Calculations on U$_{3}$Ni$_{3}$Sn$_{4}$ (space group I$\bar{4}$3d, no. 220) with r2SCAN meta-GGA yield a net moment of 0.00 μB/formula unit.
With r2SCAN meta-GGA, we obtain for LiCu$_{2}$Al (space group Fm$\bar{3}$m, no. 225) a net moment of 0.00 μB/formula unit.
Calculations on CsScMnCl$_{6}$ (space group P312, no. 149) with revPBE0 yield a net moment of 5.00 μB/formula unit.
With r²SCAN+rVV10, we obtain for KNb$_{6}$S$_{8}$ (space group P$\bar{3}$, no. 147) a net moment of 0.00 μB/formula unit.